ZnGa₂GeAs₄ (No. 82); r2SCAN+rVV10; total spin moment 0.00 μB per formula unit
BaSrMg4N4 (P-3m1); r2SCAN+rVV10; total spin moment 0.00 μB per formula unit